DFT results

HgCu2SiSe2S2 in Fmm2, Cu monovacancy (VCu) by r2SCAN with HSE06 band edges => (0/-) acceptor level above the valence band 0.04 eV, (0/-) acceptor level below the conduction band 1.28 eV
CdCu2SiTe2S2 in Fmm2, Li on the Cd site (LiCd) by r2SCAN with HSE06 band edges => (0/-) acceptor level above the valence band 0.05 eV, (0/-) acceptor level below the conduction band 1.12 eV